Computed values

Formula; Space group; Functional; Result
rhombohedral Sn11TeS24; R-3; HSE06+D3; "theoretical E_g^SOC 1.68 eV; mass per unit volume 4.64 g/cc; decomposition energy ΔE_d (compound minus competing phases) 14 meV/atom"
orthorhombic Bi3La4As; Cmmm; hybrid DFT (HSE06); theoretical E_g^SOC 0.00 eV
MgHfPd2Ga2; P-3m1; DFT (r2SCAN); theoretical E_g^SOC 0.00 eV
MgTa3S6; P6322; hybrid DFT (HSE06); theoretical E_g^SOC 0.00 eV
monoclinic Sn2NiMg2; C2/m; DFT (r2SCAN); theoretical E_g^SOC 0.00 eV
rhombohedral SnGaPo; R-3m; hybrid DFT (HSE06); theoretical E_g^SOC 0.17 eV
IrPd; Pmmn; DFT (r2SCAN); theoretical E_g^SOC 0.00 eV
monoclinic Y6Si2Te3S; C2/m; hybrid DFT (HSE06); theoretical E_g^SOC 0.00 eV
Pt5CdP; P4/mmm; DFT (r2SCAN); theoretical E_g^SOC 0.00 eV
Hf6FeCo; Amm2; DFT (r2SCAN); theoretical E_g^SOC 0.00 eV
monoclinic SnTiSe4; P2/m; hybrid DFT (HSE06); theoretical E_g^SOC 0.00 eV
triclinic IrAg2NaBr8; P-1; r2SCAN+rVV10; theoretical E_g^SOC 0.00 eV